Computed values

With DFT (LDA), we obtain for cubic ordered Cd$_{0.25}$Hg$_{0.75}$S [P-43m] a volume of 24.5 Å³/atom.